Computed values

Within hybrid DFT (HSE06), orthorhombic MgScInTe3 [#63] is found to have a calculated bandgap of 1.29 eV. Within DFT (r2SCAN), tetragonal Ag2PdF4 [#139] is found to have a CBM effective mass of 0.84 m_e. Within r2SCAN+rVV10, monoclinic Sr3InO [#15] is found to have a calculated bandgap of 0.00 eV. Within r2SCAN+rVV10, trigonal Mg2Ga2Te5 [#164] is found to have an rms atomic displacement of magnesium per Cartesian direction at 0 K of 0.066 angstrom, an rms atomic displacement of gallium per Cartesian direction at 0 K of 0.047 angstrom and an rms atomic displacement of tellurium per Cartesian direction at 0 K of 0.043 angstrom. Within DFT (r2SCAN), tetragonal CrRh2Cu [#123] is found to have a mean net atomic charge of Cr from Bader analysis of 0.88 e, a mean net atomic charge of Rh from Bader analysis of -0.52 e and a mean net atomic charge of Cu from Bader analysis of 0.17 e. N-terminated diamond(100) contacted by W was studied in r2SCAN with HSE06 band edges (remark: this method failed its lab check), where its φBn equals 3.20 eV and its φBp equals 2.10 eV. C20H10Br2O5 [Cc] was studied in r2SCAN+rVV10, where its calculated direct gap Eg^dir equals 3.79 eV. Within DFT (r2SCAN), LiBa2OsO6 [Fm-3m] is found to have an Os magnetic moment of 0.44 μ_B and an O magnetic moment of 0.03 μ_B. rhombohedral RaSrI4 [#166] was studied in r2SCAN+rVV10, where its valence-band hole effective mass within the ab plane equals 0.77 m_e and its mh* along c equals 0.85 m_e. rhombohedral MnZrF6 [#148] was studied in HSE06+BSE, where its binding energy E_bind of the lowest momentum-direct exciton equals 1.836 eV and its refractive index at λ = 589 nm from the Bethe–Salpeter equation equals 1.452. monoclinic K3NpF6 [#14] was studied in r2SCAN+U, where its Np magnetic moment equals 3.43 μ_B. Within DFT (r2SCAN), the (114) surface plane of tetragonal Mn3Al5 [#139] (top layer Mn3Al5, then Mn3Al5) is found to have a surface energy per unit area of 1.32 J/m^2.